First-principles data

crystal; symmetry; method; remark; result
TiNiSb; F-43m; r²SCAN; -; "mass per unit volume 7.34 g/cm3; atomization energy per atom 4.51 eV per atom; total DOS at the Fermi energy 0.94 per eV per atom"
Fe3Sc2Ga3S12; P63; r²SCAN; the magnetic order is undecided; "max. atomic moment 3.48 μB; volume magnetization μ_0M 0.13 T; lowest energy among non-FM spin configurations, referenced to FM -326.9 meV per magnetic atom"